Calculated properties

With HSE06 + SOC, we obtain for electrons in As4Mg2SiSn [#82] a S (300 K, doping 1e+18 cm⁻³) of -277 μV/K, a S (300 K, doping 1e+19 cm⁻³) of -138 μV/K, a S (300 K, doping 1e+20 cm⁻³) of -105 μV/K and a S (300 K, doping 1e+21 cm⁻³) of -47 μV/K. Calculations on electrons in AgF4La [#123] with r2SCAN + SOC yield a S (300 K, doping 1e+18 cm⁻³) of -422 μV/K, a S (300 K, doping 1e+19 cm⁻³) of -230 μV/K and a S (300 K, doping 1e+20 cm⁻³) of -78 μV/K. With r2SCAN + SOC, we obtain for electrons in B2BaGa2O7 [#63] a S (300 K, doping 1e+18 cm⁻³) of -388 μV/K, a S (300 K, doping 1e+19 cm⁻³) of -199 μV/K and a S (300 K, doping 1e+20 cm⁻³) of -61 μV/K. Calculations on holes in BiCa3P [#62] with HSE06 + SOC yield a S (300 K, doping 1e+18 cm⁻³) of 377 μV/K, a S (300 K, doping 1e+19 cm⁻³) of 199 μV/K, a S (300 K, doping 1e+20 cm⁻³) of 95 μV/K and a S (300 K, doping 1e+21 cm⁻³) of 25 μV/K. With r2SCAN + SOC, we obtain for electrons in Br2Ca3O4Si [#2] a S (300 K, doping 1e+18 cm⁻³) of -378 μV/K, a S (300 K, doping 1e+19 cm⁻³) of -190 μV/K and a S (300 K, doping 1e+20 cm⁻³) of -59 μV/K. Calculations on electrons in HfO12Sr4Ti3 [#65] with r2SCAN + SOC yield a S (300 K, doping 1e+18 cm⁻³) of -529 μV/K, a S (300 K, doping 1e+19 cm⁻³) of -330 μV/K, a S (300 K, doping 1e+20 cm⁻³) of -136 μV/K and a S (300 K, doping 1e+21 cm⁻³) of -39 μV/K. With r2SCAN + SOC, we obtain for electrons in BiO3Sc [#161] a S (300 K, doping 1e+18 cm⁻³) of -553 μV/K, a S (300 K, doping 1e+19 cm⁻³) of -356 μV/K, a S (300 K, doping 1e+20 cm⁻³) of -173 μV/K and a S (300 K, doping 1e+21 cm⁻³) of -50 μV/K. Calculations on holes in TiFe4Si3 [P4/mmm] with r2SCAN + SOC (remark: The undoped crystal's own electrons and holes change the coefficient by 10 μV/K or more up to 10¹⁹ per cm³ at 300 K, up to 10²⁰ at 600 K and up to 10²⁰ at 900 K, and the second set's often at heavier doping and lower temperature too. Those values hang on the gap, and on giving electrons and holes the same relaxation time. HSE06 gives these bands a gap of 1.10 eV) yield a S (300 K, doping 1e+18 cm⁻³) of 223 μV/K, a S (300 K, doping 1e+19 cm⁻³) of 222 μV/K, a S (300 K, doping 1e+20 cm⁻³) of 111 μV/K and a S (300 K, doping 1e+21 cm⁻³) of 32 μV/K.